DFT results

DFT (r2SCAN) predicts that tetragonal V₄MnGa (space group P4/mmm) has a plasma frequency ωp of 2.27 eV, a Fermi velocity vF (rms) of 1.89 ×10⁵ m/s, a ρλ of 22.2 ×10⁻¹⁶ Ω m², a smallest intraband plasma frequency of 1.43 eV, a largest intraband plasma frequency of 2.59 eV and a product of resistivity and electron mean free path along the most favourable axis of 18.3 ×10⁻¹⁶ Ω m². DFT (r2SCAN) predicts that a neutral vacant aluminum site in cubic barium aluminum niobate (space group Fm-3m) (μ_Al at the Al-rich limit) has a ΔEf of 12.11 eV.